formula, symmetry, case, functional, mean distance between the dopant and its 4 nearest neighbours [Å], change in average atomic volume [%]
YCaO4, "Cm, #8", "P_O (site 2 of 4), x_P = 25%", r2SCAN, 3.099, 24.35